{"compound": "CaIr4P3", "space_group": "P4/mmm", "method": "r²SCAN", "computed band-gap energy [eV]": 0.00}
{"compound": "K2Cd(CN)4", "space_group": "Fd-3m", "method": "BLYP", "computed band-gap energy [eV]": 6.11}
{"compound": "Cs2AgVS4", "space_group": "Fddd", "method": "r²SCAN+rVV10", "computed band-gap energy [eV]": 1.61}
{"compound": "La2Pd3Ge4Si", "space_group": "P-4m2", "method": "HSE06", "computed band-gap energy [eV]": 0.00}
{"compound": "HfNb4S8", "space_group": "P63/mmc", "method": "HSE06", "computed band-gap energy [eV]": 0.38}
{"compound": "Cs2TlAlAs2", "space_group": "Ibam", "method": "r²SCAN+rVV10", "computed band-gap energy [eV]": 0.64}
{"compound": "Cu2ZnSiTe2Se2", "space_group": "Fmm2", "method": "r²SCAN", "computed band-gap energy [eV]": 0.35}
{"compound": "Tl2RuCl2F4", "space_group": "P-1", "method": "HSE06", "computed band-gap energy [eV]": 1.77}
{"compound": "Heusler MnCo2Si", "measured": "band gap = 0 eV (full-Heusler, metallic, no gap)", "method": "PBEsol+DMFT", "computed band-gap energy [eV]": 0.00}
{"compound": "Cs2Cu2ZrTe4", "space_group": "C2", "method": "HSE06", "computed band-gap energy [eV]": 0.36}
{"compound": "La2Fe2O3S2(100)", "space_group": "I4/mmm", "system": "3.9 Å thick", "method": "r²SCAN", "computed band-gap energy [eV]": 0.35}
{"compound": "Cu10Sn3", "space_group": "P63/m", "method": "r²SCAN", "computed band-gap energy [eV]": 0.00}